At the spin-polarised G₀W₀@r2SCAN level, rhombohedral LiRuF6 (#148) (start: r²SCAN) shows an energy separation from the CBM up to the lowest empty d state in one-shot GW on r2SCAN of 0.00 eV.
At the DFT (r2SCAN) level, tetragonal Ca6AuIn2 (#136) shows a Ca 3d partial density of states at the Fermi level per eV per Ca atom of 0.28, an Au 5d partial density of states at the Fermi level per eV per Au atom of 0.020, an In 5s partial density of states at the Fermi level per eV per In atom of 0.015 and an In 5p partial density of states at the Fermi level per eV per In atom of 0.24.
According to r2SCAN+rVV10, trigonal Fr3ICl2 (#164) has a formation energy relative to the convex hull of 57 meV per atom, a mass per unit volume of 4.93 g/cc and a formation energy with SOC of -2.032 eV atom⁻¹.
According to r2SCAN+rVV10, monoclinic CsNpBr6 (#15) has a total magnetic moment per atom of 0.25 μ_B/atom.
At the DD-RSH-CAM level, a H interstitial in tetragonal BaTiO3 (#99) (remark: By its imaginary polar vibration the perfect crystal would distort at 0 K, and these numbers are for the undistorted form) shows a (+1/0) defect level above the top of the valence band of 3.44 eV.
At the DFT (r2SCAN) level, rhombohedral CeMgPN (#166) shows an EFG tensor eigenvalue Vzz for Ce of -0.89 ×10²¹ V/m², a η of the EFG at Ce of 0.00, an EFG tensor eigenvalue Vzz for Mg of 1.05 ×10²¹ V/m², a η of the EFG at Mg of 0.00, a Mg quadrupolar coupling magnitude of 5.07 MHz and a highest Mg NQR frequency of 1.52 MHz.
According to DFT (r2SCAN), orthorhombic PtCo2NiGe2 (#25) has a total magnetic moment per atom of 0.35 μ_B/atom.
According to DFT (r2SCAN), monoclinic Sr3PdCu3 (#12) has a density of states at the Fermi energy of 0.41 per eV per atom.
At the DFT (r2SCAN) level, monoclinic Cs2U2O7 (#12) shows a per-atom electron population of the occupied O(2p) states of 4.5 and a DOS-weighted average of E − E_VBM over occupied O 2p states of -2.43 eV.
At the DFT (r2SCAN) level, tetragonal C24H20BNa (#121) shows a powder d_eff of 0.22 pm/V, a largest second-harmonic generation d coefficient for all-parallel polarisations of 0.30 pm/V and a Miller's ratio of 0.038 pm/V.
According to r2SCAN+U shifted to the HSE06 gap, monoclinic KFePO4 (#14) has a direct absorption onset at α = 1 μm⁻¹ of 4.37 eV, a calculated absorption edge offset above Eg of 0.62 eV, a direct absorption onset at α = 10 μm⁻¹ of 5.96 eV, a direct absorption coefficient at 589 nm of 0.00 per μm and an ideal PCE at 0.5 μm absorber thickness (direct transitions only) of 0.0 %.
At the r2SCAN+rVV10 level, the dilute limit of S doping in cubic antiperovskite Ba3SnO (remark: it replaces O) shows a solution enthalpy at the solid solubility limit of 1.12 eV, a volume change of 43.4 Å³ per solute atom and a maximum binding energy between the solute and a neighbouring vacancy of 0.02 eV.
According to DFT (r2SCAN), Ga3AlP4 (P-43m) has a Fröhlich coupling constant α for electrons of 0.219, an electron-polaron binding energy Eb of 11 meV, a hole–LO-phonon Fröhlich coupling αh of 0.256, a hole polaron stabilization energy of 13 meV, a m* (hole polaron) of 0.52 m0 and a mean longitudinal optical phonon energy of 51 meV.
According to r2SCAN+rVV10, monoclinic MgCdTeSe (#9) has an electron DOS mass mde of 0.17 m0, an effective density of states in the conduction band at 300 K of 1.7e+18 cm^-3, an energy separation between the two lowest conduction bands of 1.12 eV, a hole mass of 0.73 m0, a m*_DOS,h of 1.0 m0 and an effective density of states for holes at T = 300 K of 2.5e+19 cm^-3.
At the Stillinger-Weber (force field) level, orthorhombic HgZn2Se3 (#44) (remark: without LO-TO splitting) shows an ω_max(Γ) of 324 cm^-1.
According to DFT (r2SCAN), orthorhombic CsClF2 (#58) has a ⟨V_Bader⟩(Cs) of 36.7 Å³, a ⟨V_Bader⟩(Cl) of 28.4 Å³ and a ⟨V_Bader⟩(F) of 16.8 Å³.
At the r2SCAN with spin–orbit coupling level, valence-band holes in trigonal K3V5O14 (#157) shows a thermoelectric power at 900 K and a carrier density of 1e+18 cm⁻³ of 840 μV K⁻¹, a thermoelectric power at 900 K and a carrier density of 1e+19 cm⁻³ of 642 μV K⁻¹, a thermoelectric power at 900 K and a carrier density of 1e+20 cm⁻³ of 443 μV K⁻¹ and a thermoelectric power at 900 K and a carrier density of 1e+21 cm⁻³ of 243 μV K⁻¹.
According to HSE06 with spin–orbit coupling, orthorhombic AgAsS (#62) has an intrinsic a-axis thermopower at 600 K of 143 μV K⁻¹, an intrinsic a-axis thermopower at 900 K of 230 μV K⁻¹, a thermoelectric power of the undoped crystal parallel to the b axis at 600 K of -184 μV K⁻¹ and a thermoelectric power of the undoped crystal parallel to the b axis at 900 K of -210 μV K⁻¹.
At the r2SCAN+rVV10 level, monoclinic RbTe3 (#12) shows a Fermi-level DOS including spin-orbit effects of 0.03 per eV per atom.
According to DFT (r2SCAN), the 119Sn Mössbauer spectrum of hexagonal NdAuSn (#186) has a δIS (Sn, rel. to CaSnO3 or SnO2) of 1.80 mm/s, a Sn Mössbauer ΔEQ of -0.66 mm/s, an EFG tensor eigenvalue Vzz for Sn of 7.96 ×10²¹ V/m² and a η of the EFG at Sn of 0.00.
According to hybrid DFT (HSE06), cubic Er2(CO3)3 (#199) (remark: 4f levels left out) has a calculated direct band gap of 7.93 eV.
According to DFT (r2SCAN), trigonal BaAl2Si2 (#164) has a density of states at the Fermi energy of 0.11 per eV per atom.
According to SevenNet-l3i5 (machine-learned potential), hexagonal RbKNaSb (#187) has an elastic tensor component C44 of 6.89 GPa, a ν_VRH of 0.276, a longitudinal sound speed in the polycrystalline material of 2.888 km/s, a S-wave velocity of the polycrystalline material of 1.606 km/s and a θD from elastic constants of 155.5 K.
According to DFT (r2SCAN), the (100) surface of Sc6Pd5Ge (Immm) (ending in Sc6Pd5Ge over Sc6Pd5Ge) has a surface energy of 1.23 J/m2.
According to DFT (r2SCAN), monoclinic KDy(SO4)2·H2O (#14) has a bulk modulus (K) of 37.2 GPa.
According to DFT (r2SCAN), monoclinic CuBS2 (#4) (at 300 K) has a phonon frequency below which 50% of the heat is carried of 46 cm^-1 and a phonon frequency below which 90% of the heat is carried of 130 cm^-1.
At the r2SCAN+rVV10 level, triclinic Ag2OF3 (#2) shows a formation energy relative to the convex hull of 43 meV per atom, an E_coh per atom of 3.01 eV atom⁻¹ and a mass per unit volume of 5.82 g/cc.
According to DFT-PBEsol, trigonal NaLiTa2S4 (11-20) (#164) (8.3 Å film) has a work function of 3.71 eV.
According to DFT (r2SCAN), Sr2AuSb (Fm-3m) has a calculated lowest direct bandgap of 1.051 eV.
According to DFT (r2SCAN), V2AlC MAX phase has a temperature coefficient of resistivity at 300 K of 0.46 % per K, an electrical resistivity at 77 K of 1.1 μΩ·cm, a 300 K resistivity of a 8 nm line along the most conductive of the three axes of 22 μΩ·cm, a current-weighted MFP at 300 K of 7.0 nm, a Drude scattering time τ at 300 K of 16 fs and a Wiedemann–Franz estimate of κe at T = 300 K of 40 W/m·K.
According to MACE-MPA-0 (machine-learned potential), Mo4CoNi3Si4 (Pm) (remark: without LO-TO splitting) has an ω_max(Γ) of 364 cm^-1.
At the DFT (r2SCAN) level, YCoGe (Pnma) shows a one-dimensional r.m.s. amplitude of vibration of yttrium atoms at 298 K of 0.073 angstrom, a one-dimensional r.m.s. amplitude of vibration of cobalt atoms at 298 K of 0.080 angstrom and a one-dimensional r.m.s. amplitude of vibration of germanium atoms at 298 K of 0.073 angstrom.